formula  symmetry  method  unit cell volume (hexagonal axes, Z = 3) [Å³]
GeMoO2  R-3m  r2SCAN+rVV10  139.4